Simulation summary

crystal & theory & energy above the hull (EAH) [meV per atom] & crystal binding energy relative to isolated atoms [eV per atom] & electronic DOS g(E$_F$) [per eV per atom] & bare linear specific-heat coefficient γ$_b$ [mJ/(mol K²)] & mass per unit volume [g/cc] \\
\hline
inverse perovskite Sc$_3$AlN & r2SCAN & 0.0 & 5.29 & 0.48 & 5.70 & 3.42 \\